First-principles data

TaCuAg2Te4 (space group P-42m) by r²SCAN → lowest optical phonon at the zone centre (negative if imaginary) 39.39 cm⁻¹, mean electronic relative permittivity 7.013, long-wavelength refractive index (mean over directions) 2.648
Ca5B3O9F (space group Cm), +1.5% uniaxial deformation along [010] by GGA-PBEsol → lowest optical phonon at the zone centre (negative if imaginary) 41.71 cm⁻¹, mean electronic relative permittivity 2.982, long-wavelength refractive index (mean over directions) 1.727
AuCa2P (space group Fm-3m) by PET-MAD-S 1.6 (machine-learned potential) → lowest optical phonon at the zone centre (negative if imaginary) 80.48 cm⁻¹
VCu2LiSe4 (space group P-42m) by HSE06 → lowest optical phonon at the zone centre (negative if imaginary) 68.67 cm⁻¹
BaCsBr3 (space group Pnma), fixed CsPbBr3 cell by r²SCAN → lowest optical phonon at the zone centre (negative if imaginary) 13.13 cm⁻¹
GaB3Sb2As2 (space group Cm), -2% uniaxial deformation along [010] by PET-OMAD-S (machine-learned potential) → lowest optical phonon at the zone centre (negative if imaginary) 61.93 cm⁻¹
NbCrSr2O6 (space group C2/m), pressurized to 4 GPa by HSE06 (remark: not the ground state) → lowest optical phonon at the zone centre (negative if imaginary) 36.96 cm⁻¹
A15 RhNb3, +1.5% (001) biaxial strain by HSE12+SOC → lowest optical phonon at the zone centre (negative if imaginary) 105.6 cm⁻¹
SnCo2Mn (space group Fm-3m) by HSE12s (remark: doubtful) → lowest optical phonon at the zone centre (negative if imaginary) 156.3 cm⁻¹
In3AlP2Sb2 (space group P3m1) by MACE-MPA-0 (machine-learned potential) → lowest optical phonon at the zone centre (negative if imaginary) 32.55 cm⁻¹
NiAs-type niobium(II) sulfide, +1.5% (10-10) biaxial strain by HSE06 → lowest optical phonon at the zone centre (negative if imaginary) 138.5 cm⁻¹
Sn7Ge4Si (space group P3m1), +0.8% (0001) biaxial strain by GGA-PBEsol → lowest optical phonon at the zone centre (negative if imaginary) 26.11 cm⁻¹